Calculated properties

monoclinic Hf₅Sn₇O₂₄ (P2, No. 3) was studied in r²SCAN+rVV10, where its total magnetic moment per formula unit equals 0.00 μB.
orthorhombic Fe₃PtB₂ (Fmm2, No. 42) was studied in PBEsol (remark: another spin order may be lower), where its net moment per formula unit equals 6.30 μB.
tetragonal MnFePt₂ (I4/mmm, No. 139) was studied in r²SCAN, where its total magnetic moment equals 0.00 μB per formula unit.
Within HISS, tetragonal MgFe₄Sn₆ (I-42m, No. 121) (remark: other calculations of this phase find no net moment) is found to have a net moment of 10.24 μB/formula unit.